Simulation summary

Formula & Symmetry & Functional & ρ × λ (worst axis) [×10⁻¹⁶ Ω m²] \\
\hline
intermetallic LaPdPtAl & R3m & DFT (r2SCAN) & 16.8 \\
intermetallic Ba$_{3}$Pd$_{2}$Ag$_{4}$ & C2/m & DFT (r2SCAN) & 42.3 \\
intermetallic TaVPdAu & P4mm & DFT (r2SCAN) & 57.4 \\
intermetallic UNpGa & P-1 & DFT (r2SCAN) & 32.6 \\